Simulation summary

| Formula | Symmetry | System | Method | Remark | Result |
|---|---|---|---|---|---|
| MnTh₂N₄ | No. 139 | - | r2SCAN | - | average volume of manganese atoms by Bader partitioning 6.9 Å3; average volume of thorium atoms by Bader partitioning 17.6 Å3; average volume of nitrogen atoms by Bader partitioning 12.2 Å3 |
| Cu₂HfSeS₂ | No. 12 | - | r2SCAN | - | principal component of the electric field gradient at the hafnium site -9.66 ×10²¹ V/m²; electric field gradient asymmetry η at the hafnium nucleus 0.87; absolute value of the nuclear quadrupole coupling constant of hafnium 787 MHz; max. NQR freq. (Hf) 155 MHz; principal component of the electric field gradient at the selenium site -11.2 ×10²¹ V/m²; electric field gradient asymmetry η at the selenium nucleus 0.93 |
| BaGa₂Bi₂ | No. 139 | - | r2SCAN+rVV10 | - | unscreened free-carrier plasma energy ħω_p 5.43 eV; smallest eigenvalue of the unscreened plasma frequency tensor 1.08 eV; energy of the lowest-lying plasmon 11.02 eV; opaque-surface solar absorptance α_sol 40 %; luminous transmittance of a 10 nm thick film 21 %; width of the photon-energy range with hyperbolic dispersion 0.56 eV |
| Sc2MgNb | P4/mmm | - | r2SCAN | - | absolute value of the nuclear quadrupole coupling constant of magnesium 6.67 MHz; max. NQR freq. (Mg) 2.00 MHz; principal component of the electric field gradient at the niobium site 1.76 ×10²¹ V/m²; electric field gradient asymmetry η at the niobium nucleus 0.00; absolute value of the nuclear quadrupole coupling constant of niobium 13.6 MHz; max. NQR freq. (Nb) 2.27 MHz |
| Sr₃SSe₂ | No. 164 | 0.5 GPa | r2SCAN | - | lowest zone-centre optic mode frequency (negative when imaginary) 81.29 cm^-1; average high-frequency dielectric constant 4.578; directionally averaged long-wavelength refractive index 2.140; Δn (n_e − n_o) -0.003 |
| Sn₃Bi₂Se₆ | No. 162 | - | PBEsol | - | E_form -0.35 eV atom⁻¹ |
| Pt(001) on TeO2(101) (paratellurite structure) | - | - | r2SCAN+rVV10 | this method failed a lab check: a work of adhesion's change between two substrates | work of separation W_sep 1.01 J m⁻²; effective work of adhesion min(W_sep, 2γ_metal) 1.01 J m⁻²; angle of contact 127 ° |
| InTaVO₆ | No. 15 | - | r2SCAN+U | - | convex hull distance ΔE_hull 55 meV per atom; crystallographic density D_x 7.11 g/cm3; formation energy with SOC -2.585 eV atom⁻¹ |